Simulation summary

MgIrRhAl in F$\bar{4}$3m, neutral Al-on-Ir antisite, 32-atom supercell; HSE06; N(E) within ~0.4 eV of E$_{F}$ 0.171 states/eV per atom
beta-magnesium silicide; HSE06; elastic stiffness coefficient c$_{33}$ 126 GPa; elastic stiffness coefficient c$_{44}$ 48.9 GPa; elastic stiffness coefficient c$_{66}$ 48.9 GPa [measured: C44 = 46.4 GPa]
2H-tin disulfide in P$\bar{3}$m1; revPBE+D3; formation energy -0.48 eV per atom [measured: formation enthalpy = -167 kJ/mol (298 K)]
HfNiRhPt in Pmmm; r2SCAN; ρλ figure of merit along the worst transport axis 19.6 ×10⁻¹⁶ Ω m²; transport spin polarization -17 %
Y$_{2}$NbPt$_{9}$ in P4/mmm; r2SCAN; ε$_{2}$^inter(3 eV) 25; ε$_{2}$^inter(5 eV) 10
Cs$_{2}$Li$_{2}$VTe$_{4}$ in C222; r²SCAN+rVV10; net magnetic moment μ 0.11 μB/atom
Y$_{2}$Pd$_{9}$Zn in P4/mmm; r2SCAN; reflectivity (450 nm) 58 %; reflectivity (550 nm) 51 %; reflectivity (633 nm) 46 %; reflectivity (650 nm) 46 %
C$_{4}$H$_{8}$O$_{8}$V in Aea2; r²SCAN+U+rVV10; b-axis hole effective mass 48 mₑ